Calculated properties

triclinic C$_{9}$H$_{7}$FO$_{4}$ (P-1, No. 2) was studied in r²SCAN+rVV10, where its average atomic basin volume of carbon from Bader analysis equals 8.8 Å³, its average atomic basin volume of hydrogen from Bader analysis equals 5.2 Å³, its average atomic basin volume of oxygen from Bader analysis equals 16.4 Å³ and its average atomic basin volume of fluorine from Bader analysis equals 14.3 Å³.
orthorhombic BeMgO$_{2}$ (Pna2$_{1}$, No. 33) was studied in r²SCAN, where its C$_{11}$ equals 250 GPa, its C$_{12}$ equals 134 GPa, its C$_{13}$ equals 103 GPa, its C$_{22}$ equals 270 GPa, its C$_{23}$ equals 127 GPa and its C$_{33}$ equals 258 GPa.
Within r²SCAN, tetragonal AlNi$_{9}$Si$_{2}$ (P4/mmm, No. 123) is found to have a Ni-3d N(E$_{F}$) per eV per Ni atom of 0.77, an Al-3p N(E$_{F}$) per eV per Al atom of 0.053 and a Si-3p N(E$_{F}$) per eV per Si atom of 0.074.
Within r²SCAN+rVV10 with HSE06 band edges, tungsten-site vanadium in rhombohedral WBi$_{6}$O$_{12}$ (R-3, No. 148) is found to have a number of unpaired spins in charge state -1 of 0.00 and a number of unpaired spins in charge state -2 of 1.
orthorhombic PtAsS (Pmn2$_{1}$, No. 31) was studied in BEEF-vdW, where its ΔE$_{f}$ equals -0.3 eV/atom.
Within r²SCAN+rVV10 shifted to the HSE06 gap, tetragonal Rb$_{2}$SeBr$_{4}$ (I4/mmm, No. 139) is found to have a static refractive index n(0) of 1.97, a high-frequency dielectric constant of 3.88, a refractive index at 589 nm of 2.08, a double refraction at long wavelengths of 0.499, a Δn(589 nm) of 0.620 and a V$_{d}$ of 11.
Within r²SCAN, tetragonal Al$_{2}$ZnRh$_{4}$Sc (P4/mmm, No. 123) is found to have a modulus of rigidity of 98.2 GPa, a tensile modulus of 252 GPa, a Poisson ratio (ν) of 0.28, a density of 8.56 g cm⁻³, a bulk modulus −V(∂P/∂V) of 192 GPa and a universal anisotropy factor A$_{U}$ of 0.00.
tetragonal NiPtAgW (I-4m2, No. 119) (on the lattice of WRhPtNi) was studied in r²SCAN, where its net magnetization equals 0.0 μB/atom.
Within MACE-MPA-0 (machine-learned potential), a neutral sulfur-on-tin antisite ($\mathrm{S_{Sn}}$) in a sheet of Sn$_{2}$NbS$_{6}$ (27-atom cell, from the pure elements) is found to have a defect formation enthalpy ΔH$_{f}$ of 2.4 eV.
Within r²SCAN, trigonal MnLi$_{2}$N$_{2}$ (P-3m1, No. 164) is found to have an average electron effective mass of 1.60 m_e.
Within revTPSS, triclinic Mo$_{6}$KSe$_{2}$S$_{10}$ (P-1, No. 2) is found to have a ΔE$_{f}$ of -0.8 eV/atom.
tetragonal AlPt$_{2}$Zr$_{2}$Sb (I-42d, No. 122) was studied in r²SCAN (remark: signs depend on the cell's orientation), where its piezoelectric charge constant (d$_{14}$) equals -2.9 pC/N and its piezoelectric charge constant (d$_{36}$) equals -2.4 pC/N.